Simulation summary

crystal	space group	functional	elastic constant C44 [GPa]	elastic constant C55 [GPa]	elastic constant C66 [GPa]
orthorhombic TmPtSi	#62	r²SCAN	94.5	76.1	54.4